DFT results

Q: What does r²SCAN give for CaNi5Sb3 (Cmcm)?
A: The energy above the convex hull is 29 meV per atom, the cohesion energy is 4.00 eV per atom, the electronic density of states at the Fermi level N(EF) is 0.51 per eV per atom, the bare Sommerfeld coefficient is 10.80 mJ/(mol K²), the crystallographic density Dx is 7.45 g/cm3 and the energy of formation including the spin-orbit interaction is -0.330 eV per atom.